DFT results

r2SCAN+rVV10 shifted to the HSE06 gap gives Rb2DyErSe4 [P2/m] a refractive index at 589 nm (perpendicular to the ab plane) of 2.31, a refractive index at 589 nm (along b) of 2.46 and a refractive index at 589 nm (along a) of 2.46.
r2SCAN+rVV10 shifted to the HSE06 gap gives CsLiSnAs2 [C2/m] a refractive index at 589 nm (at 18° from c) of 2.94, a refractive index at 589 nm (along b) of 2.97 and a refractive index at 589 nm (at 27° from a) of 3.21.
r2SCAN+rVV10 shifted to the HSE06 gap predicts that Ba2DyPaS6 [P2_1/c] has a refractive index at 589 nm (at 17° from c) of 2.52, a refractive index at 589 nm (at 51° from a) of 2.53 and a refractive index at 589 nm (along b) of 2.54.
r2SCAN+rVV10 shifted to the HSE06 gap predicts that C4H5N2O3P [P2_1/c] has a refractive index at 589 nm (at 17° from c) of 1.51, a refractive index at 589 nm (along b) of 1.77 and a refractive index at 589 nm (at 17° from a) of 1.83.
r2SCAN shifted to the HSE06 gap gives OsPS [P2_1/c] a refractive index at 589 nm (at 7° from a) of 4.11, a refractive index at 589 nm (nearly perpendicular to the ab plane) of 4.53 and a refractive index at 589 nm (along b) of 5.06.
r2SCAN shifted to the HSE06 gap gives Na2Ti(PO4)2 [P-3] a refractive index at 589 nm (across c) of 1.75 and a refractive index at 589 nm (along c) of 1.74.
r2SCAN+rVV10 shifted to the HSE06 gap gives Tl2Hg2PaI6 [C2/m] a refractive index at 589 nm (nearly perpendicular to the bc plane) of 2.17, a refractive index at 589 nm (at 5° from c) of 2.24 and a refractive index at 589 nm (along b) of 2.31.
r2SCAN+U shifted to the HSE06 gap predicts that NiPdPuO6 [P-31c] has a refractive index at 589 nm (across c) of 4.25 and a refractive index at 589 nm (along c) of 2.78.